Calculated properties

vdW-DF-cx predicts that Si(BO3)Cl (space group Pc) has a magnetic moment per formula unit of 0.00 μB. PBE predicts that Ba2Ga3SnH3 (space group P3m1) has a magnetic moment per formula unit of 0.00 μB. r2SCAN+U gives MnWO4 (space group C2/c) a magnetic moment per formula unit of 0.00 μB. r2SCAN predicts that LiMnCr3S6 (space group C2) has a magnetic moment per formula unit of 14.00 μB. r2SCAN+rVV10 gives CsPbBr3 (space group Cmcm) a magnetic moment per formula unit of 0.00 μB. MS2 gives CrPt2In (space group P4/mmm) a magnetic moment per formula unit of 0.00 μB. r2SCAN gives Eu2O2S (space group P-3m1) a magnetic moment per formula unit of 12.0 μB. r2SCAN gives Sr2MgAlN3 (space group Cm) a magnetic moment per formula unit of 0.00 μB. r2SCAN gives Li8TcO6 (space group R-3) a magnetic moment per formula unit of 0.00 μB. r2SCAN gives LaMoGa (space group Pnma) a magnetic moment per formula unit of 0.00 μB. WC predicts that Co3PbN (space group Pm-3m) (remark: another spin order may be lower) has a magnetic moment per formula unit of 2.91 μB. r2SCAN predicts that Fr3MnH6 (space group Fm-3m) has a magnetic moment per formula unit of 4.0 μB. HSE06 gives CoRuCu16 (space group C2/m) (remark: another spin order may be lower) a magnetic moment per formula unit of 3.02 μB. r2SCAN gives SrBeSbH (space group P3m1) a magnetic moment per formula unit of 0.00 μB. r2SCAN+rVV10 predicts that Ag2MgSiSe4 (space group I-42m) has a magnetic moment per formula unit of 0.00 μB. r2SCAN predicts that In14WN16 (space group Pmn21) has a magnetic moment per formula unit of 0.00 μB. rev-vdW-DF2 gives SrSn2Sb2 (space group R-3m) a magnetic moment per formula unit of 0.00 μB. PBE+U predicts that LiCoVF6 (space group P321) (remark: another spin order may be lower) has a magnetic moment per formula unit of 1.00 μB. LDA predicts that RuFe2Al3 (space group P4/mmm) (remark: other calculations of this phase find no net moment) has a magnetic moment per formula unit of 1.23 μB. r2SCAN+D4 predicts that 2H-WTe2 (space group P63/mmc) has a magnetic moment per formula unit of 0.00 μB. PBE+U gives Gd8CoAl3 (space group P63mc) (remark: another spin order may be lower) a magnetic moment per formula unit of 58.06 μB. r2SCAN+rVV10 gives IrO(AsO4) (space group P-1) a magnetic moment per formula unit of 0.00 μB. r2SCAN+rVV10 gives α-Bi2O2(SeO3) (space group Aem2) a magnetic moment per formula unit of 0.00 μB. r2SCAN predicts that Sc3GeN (space group P4/mbm) has a magnetic moment per formula unit of 0.82 μB. r2SCAN predicts that NbVPd6 (space group P4/mmm) has a magnetic moment per formula unit of 0.00 μB. PBE predicts that CdMnO3 (space group Pnma) has a magnetic moment per formula unit of 0.00 μB. HSE06 gives CsRb2CrF6 (space group Fm-3m) (remark: another spin order may be lower) a magnetic moment per formula unit of 3.0 μB. TPSS predicts that Ba3ZrRuSnO9 (space group Amm2) (remark: another spin order may be lower) has a magnetic moment per formula unit of 2.00 μB. r2SCAN predicts that SrRu6P4 (space group P-6m2) has a magnetic moment per formula unit of 0.00 μB. r2SCAN+rVV10 predicts that HfTiO2S2 (space group P21) has a magnetic moment per formula unit of 0.00 μB. PBEsol gives TbMoSi (space group Pmmn) (remark: 4f moments left out) a magnetic moment per formula unit of 0.00 μB. r2SCAN predicts that Sc2GaN3 (space group Pnma) has a magnetic moment per formula unit of 0.00 μB.